DFT results

- WVO4 (space group Pmn21): PET-OMat-S (machine-learned potential) (remark: doubtful: it relaxed to a cell whose proportions differ from the given one's by over 8%) volume of the unit cell (Z = 2) 139.2 Å³, volume per atom 11.60 Å³
- MgSiAs2 (space group R-3m): PBE volume of the unit cell (hexagonal axes, 12 atoms) 231.3 Å³